Simulation summary

According to r2SCAN+rVV10, SrAg2F4 in #129 has a shear modulus of 15 GPa and a Young's modulus of 42 GPa.